Simulation summary

r²SCAN predicts that B3 BeSe has a mh* (Fröhlich model) of 0.64 m_0 and a Frohlich mass (electron) of 0.37 m_0.
r²SCAN predicts that chalcopyrite InAlAs₂ has a mh* (Fröhlich model) of 0.49 m_0 and a Frohlich mass (electron) of 0.087 m_0.
r²SCAN predicts that BaGe₇P₁₂ (R3̄) has a mh* (Fröhlich model) of 0.50 m_0 and a Frohlich mass (electron) of 0.69 m_0.
r²SCAN predicts that stannite Cu2ZnGeS4 (I-42m) has a mh* (Fröhlich model) of 0.68 m_0 and a Frohlich mass (electron) of 0.18 m_0.
r²SCAN predicts that HfAuIn (F4̄3m) has a mh* (Fröhlich model) of 1.4 m_0 and a Frohlich mass (electron) of 0.42 m_0.